At the r²SCAN+rVV10 level, a-Se₈₃Sb₁₀Ge₇ (remark: a learned potential made the glass; this method failed its lab check; its conductivities tend to be low) shows an AF thermal conductivity at 100 K of 0.127 W/mK, an AF thermal conductivity at 150 K of 0.133 W/mK, an AF thermal conductivity at 200 K of 0.135 W/mK, an AF thermal conductivity at 250 K of 0.136 W/mK, an AF thermal conductivity at 400 K of 0.137 W/mK and an AF thermal conductivity at 500 K of 0.138 W/mK. According to r²SCAN+rVV10, a-TiO₂-SiO₂-HfO₂ (37 mol% SiO₂ and 24 mol% HfO₂, balance TiO₂) (remark: a learned potential made the glass; this method failed its lab check; its conductivities tend to be low) has an AF thermal conductivity at 600 K of 0.983 W/mK.